Simulation summary

Calculations on GaZnTi2 in I4/mmm, tetragonal with MACE-MPA-0 (machine-learned potential) yield a cell volume V of 125.0 Å³, a number of formula units Z of 2 and a volume per atom of 15.63 Å³.
With PBEsol, we obtain for CsLiMn3O6 in C2 a volume of the conventional unit cell (Z = 2) of 281.9 Å³.
With CHGNet 0.3.0 (machine-learned potential), we obtain for CrFeF6 in R-3 (remark: not the ground state) a unit cell volume (hexagonal axes, Z = 3) of 314.1 Å³ and a volume per atom of 13.09 Å³.
With r2SCAN, we obtain for MgHg(SCN)4 in I-4 a cell volume of 570.4 Å³ and a number of formula units Z of 2.
Calculations on MoSmO3 in R-3, rhombohedral with r²SCAN+U yield a volume of the conventional unit cell (hexagonal axes) of 417.6 Å³ and a number of formula units Z of 6.
Calculations on CdKRbTe in F-43m, cubic with LDA yield a unit cell volume of 546.1 Å³ and a number of atoms in the cell of 16.
Calculations on Cu3GeO4 in Pmn21, orthorhombic with MACE-MPA-0 (machine-learned potential) yield a volume of the unit cell of 191.9 Å³, a number of atoms in the cell of 16 and a volume per atom of 11.99 Å³.
Calculations on VNbCl6 in P-31m, trigonal with r²SCAN+U+rVV10 yield a cell volume V of 195.8 Å³, a number of formula units Z of 1 and a volume per atom of 24.47 Å³.